At the r2SCAN+rVV10 level, Cd2ZnS3 [Cc] shows a unit cell volume of 550.6 Å³ and a number of atoms in the cell of 24. At the PBEsol level, LuNbSe4 [P2/c] shows a unit cell volume (12 atoms) of 281.7 Å³. According to LDA, Au2 Ge2 Sr1 [No. 139] has a unit cell volume (10 atoms) of 203.3 Å³. At the r²SCAN level, InPb2Bi [R-3m] shows a unit cell volume (hexagonal axes) of 362.9 Å³, a number of atoms in the cell of 12 and a volume per atom of 30.24 Å³. According to r²SCAN, Y2AgGe [Amm2] has a unit cell volume (Z = 2) of 193.3 Å³. According to r²SCAN, Ca4 N4 Si1 [No. 14] has a unit cell volume (Z = 4) of 534.6 Å³. According to PBE, NaHf2N3 [P-3m1] has a unit cell volume of 76.98 Å³, a number of formula units Z of 1 and a volume per atom of 12.83 Å³. According to r²SCAN, As6 Ga5 In1 [No. 157] has a unit cell volume (Z = 1) of 283.5 Å³ and a volume per atom of 23.62 Å³.